Computed values

formula; symmetry; functional; result
K2ZnSi2O6; C2221; r2SCAN meta-GGA; "main component Vzz of the EFG tensor at K 2.27 ×10²¹ V/m²; (Vxx − Vyy)/Vzz at the K site 0.63; abs(CQ) for K 3.31 MHz; highest zero-field quadrupole resonance frequency of the K nuclei 1.76 MHz; main component Vzz of the EFG tensor at Zn 2.70 ×10²¹ V/m²; (Vxx − Vyy)/Vzz at the Zn site 0.31"
Ca2CoSn2; C2/m; r2SCAN meta-GGA; "main component Vzz of the EFG tensor at Co 3.29 ×10²¹ V/m²; (Vxx − Vyy)/Vzz at the Co site 0.23; abs(CQ) for Co 33.4 MHz; highest zero-field quadrupole resonance frequency of the Co nuclei 7.11 MHz"
LaAuO3; Pbcm; r2SCAN meta-GGA; "main component Vzz of the EFG tensor at La -5.15 ×10²¹ V/m²; (Vxx − Vyy)/Vzz at the La site 0.80; abs(CQ) for La 25.7 MHz; highest zero-field quadrupole resonance frequency of the La nuclei 5.13 MHz"
Tl2USb2S6; P-1; r2SCAN+rVV10; "main component Vzz of the EFG tensor at Tl -4.10 ×10²¹ V/m²; (Vxx − Vyy)/Vzz at the Tl site 0.89; main component Vzz of the EFG tensor at Sb -18.3 ×10²¹ V/m²; (Vxx − Vyy)/Vzz at the Sb site 0.17; abs(CQ) for Sb 240 MHz; highest zero-field quadrupole resonance frequency of the Sb nuclei 71.5 MHz"